Calculated properties

r2SCAN gives NaCa$_4$(BO$_3$)$_3$ (space group Ama2, #40) a mean net atomic charge of Na from Bader analysis of 0.89 e, a mean net atomic charge of Ca from Bader analysis of 1.61 e, a mean net atomic charge of B from Bader analysis of 2.39 e and a mean net atomic charge of O from Bader analysis of -1.61 e. HSE06 gives W$_2$Co$_2$NiRh (space group C2, #5) (+1.6% isotropic strain within the (001) plane) a DOS within ~0.2 eV of E$_F$ of 0.547 states/eV per atom, an elastic strain energy of 10.93 meV/atom and a mean biaxial stress (tension positive) of 8.348 GPa. r2SCAN gives Ga replacing Fe in Li$_2$FeBr$_4$ (space group Cmmm, #65) (1 in every 4 substituted) (remark: doubtful: the cell isn't fully relaxed) a total spin magnetic moment of the cell of 13 μ_B and a maximum local spin moment of 3.652 μ_B. r2SCAN + spin-orbit coupling gives La$_2$MnGe$_3$ (space group Pmm2, #25) a MAE/V of 0.13 MJ/m³, an anisotropy energy E$_{ani}$ of 0.12 meV per magnetic atom, a μ₀H_a of 1.2 T, a magnetic hardness parameter κ of 1.45, a theoretical maximum energy product of 16 kJ/m³ and a spin magnetization of 0.28 T. r2SCAN predicts that Sr$_2$Ni$_3$IrSn$_4$ (space group P$\bar{4}$m2, #115) has a shear modulus μ of 35.1 GPa, a Young's modulus of elasticity of 92.8 GPa, a Poisson's ratio σ of 0.32, a volumetric mass density of 8.04 g/cm^3, a B of 87.5 GPa and a universal anisotropic index of 0.18. r2SCAN gives Y6SnAs2S3 (space group C2/m) a reflectivity at 450 nm of 30 %, a reflectivity at 550 nm of 28 %, a reflectivity at 633 nm of 30 % and a reflectivity at 650 nm of 30 %. Boltzmann equation in r2SCAN, with Ti's mass set to 92.9 predicts that Ti2Nb3Co4CuGe5 (space group I-4m2) (temperature: 300, mass of: Ti, mass: 92.9) has an average lattice thermal conductivity at 300 K (BTE, r2SCAN) with the atomic mass of one element changed of 17.48 W/m-K, a phonon thermal conductivity κ$_{ph}$ in the highest-κ direction at 300 K, from the Boltzmann equation with r2SCAN and a modified mass for one element of 20.19 W/m-K, a κ$_{lat}$ along the lowest-conductivity axis (T = 300 K, BTE, r²SCAN, mass of one atomic species changed) of 12.06 W/m-K, a r2SCAN-BTE phonon thermal conductivity anisotropy factor (highest/lowest direction) at 300 K after changing the atomic mass of one element of 1.67, an orientationally averaged lattice thermal conductivity κ$_l$ at 300 K with monoisotopic elements and mass substitution on one species (Peierls–Boltzmann equation, r2SCAN) of 19.01 W/m-K and a r²SCAN BTE mode-averaged phonon linewidth normalized by frequency at 300 K with mass substitution on one element of 0.41 %. r2SCAN+rVV10 predicts that Na$_2$PbNpCl$_8$ (space group P2/m, #10) has a formation energy of -1.9 eV atom⁻¹. MS-B86bl predicts that TiPdZn6 (space group C2/m) (on the lattice of TiPdAu6) has a DOS within ~0.2 eV of E$_F$ of 0.650 states/eV per atom. r2SCAN gives La$_2$MgPd$_3$Ga$_4$ (space group P$\bar{4}$m2, #115) a Fermi-level density of states of 0.61 per eV per atom. r2SCAN gives FeNi$_6$Cu (space group P4/mmm, #123) a nearest-neighbour Fe–Ni distance of 2.47 Å, a shortest Ni–Ni bond length of 2.47 Å and a nearest-neighbour Ni–Cu distance of 2.48 Å. r2SCAN predicts that Sc2MgIr4Al (space group P4/mmm) has an orbital-resolved DOS at E$_F$ for Sc 3d (eV⁻¹ per Sc atom) of 0.35, an orbital-resolved DOS at E$_F$ for Ir 5d (eV⁻¹ per Ir atom) of 0.20 and an orbital-resolved DOS at E$_F$ for Al 3p (eV⁻¹ per Al atom) of 0.35. HSE06 gives AuSn$_2$Sb (space group R$\bar{3}$m, #166) a DOS within ~0.2 eV of E$_F$ of 0.410 states/eV per atom and an average v$_F$ of 10.67 10⁵ m/s. r2SCAN+rVV10 with HSE06 band edges predicts that interstitial Sr in Sr4BiI5 (space group C2/m) (in the growth that favours it most) (remark: further charges may be stable) has an energy of formation for net charge +2 with the electron chemical potential at the VBM of -2.15 eV. r2SCAN predicts that CaY$_2$Se$_2$S$_2$ (space group P2/m, #10) has a shear modulus μ of 33 GPa and a Young's modulus of elasticity of 80 GPa. HSE06 gives CsBH$_4$ (space group F$\bar{4}$3m, #216) a calculated E$_g$ of 6.9 eV. r2SCAN+rVV10 gives K$_2$TeBr$_6$ (space group P4/mnc, #128) an average volume of potassium atoms by Bader partitioning of 23.3 Å³, an average volume of tellurium atoms by Bader partitioning of 19.3 Å³ and an average volume of bromine atoms by Bader partitioning of 38.2 Å³. r2SCAN + spin-orbit coupling gives FePd$_6$Pt$_2$ (space group P4$_2$/mnm, #136) a spin magnetization of 0.55 T. r2SCAN+U gives VAs$_2$O$_7$ (space group P2$_1$, #4) a T$_N$ of 5.7 K, a T$_{ord}$ (mean field) of 8.5 K, a Weiss temperature θ$_W$ of 2.2 K, a bandwidth of spin-wave excitations of 6.8 meV, a spin-wave velocity v$_{sw}$ (maximum) of 1.3 km/s and a spin-wave velocity along the slowest direction of 0.74 km/s. r2SCAN gives La$_8$Ir$_4$Ag (space group C2/m, #12) a V$_{zz}$(Ag) of 6.47 ×10²¹ V/m² and an EFG asymmetry (Ag) of 0.46. r2SCAN+rVV10 gives single-layer WSSe (S side down) supported on Nb$_2$CS$_2$ a work per unit area to rigidly separate the interface of 0.360 J/m^2, a vertical separation d$_z$ at the interface of 3.14 Å, a work function Φ of the contact of 5.78 eV and a sheet-induced vacuum level shift of -0.966 eV. CAM-B3LYP predicts that LuScB$_2$O$_6$ (space group R$\bar{3}$, #148) (+0.5% strain applied along the [0001] axis) has a wavenumber of the lowest-lying optical phonon at the Brillouin zone centre (negative if imaginary) of 142.8 cm-1. r2SCAN+rVV10 with HSE06 band edges gives the GeSe(100) [Pnma]/Sr$_3$P$_4$(010) [Fdd2] heterointerface a barrier height for holes going from the film to the substrate of 0.26 eV and a barrier height for electrons going from the substrate to the film of 0.09 eV. r2SCAN+rVV10 shifted to the HSE06 gap gives LiBr7 (space group P-1) a n (λ = 589 nm, E ⊥ ac) of 1.68, an index of refraction at 589 nm for light polarized 48° from the c-axis of 3.10 and a n (λ = 589 nm, E at 37° to a) of 3.53.